{"compound": "Ni2IrRu3", "space_group": "P3m1", "method": "HSE", "unit cell volume [Å³]": 75.69, "number of atoms in the cell": 6, "volume per atom [Å³]": 12.61}
{"compound": "Ti4Cu3Li2Na3O12", "space_group": "C2/m", "method": "r²SCANh", "cell volume V [Å³]": 511.2, "number of formula units Z": 2}
{"compound": "GaBa2Sb2", "space_group": "Cmc2_1", "method": "PET-MAD-S 1.6 (machine-learned potential)", "cell volume (Z = 4) [Å³]": 754.0}
{"compound": "Sr2SbBr", "space_group": "I4_1/amd", "method": "HSE", "conventional cell volume (Z = 4) [Å³]": 589.3}
{"compound": "ZnCdCl4", "space_group": "I-4", "method": "GGA-PBEsol", "unit cell volume [Å³]": 332.6, "number of formula units Z": 2}
{"compound": "MoTa2CN2", "space_group": "Pm", "method": "MACE-MPA-0 (machine-learned potential)", "remark": "doubtful: it relaxed to a cell whose proportions differ from the given one's by over 8%", "unit-cell volume (Z = 1) [Å³]": 67.26}
{"compound": "CoICl", "space_group": "Cc", "method": "r²SCAN+U", "unit cell volume (12 atoms) [Å³]": 408.0}
{"compound": "RhAg", "space_group": "P4/mmm", "method": "GGA-PBEsol", "cell volume (Z = 1) [Å³]": 30.11}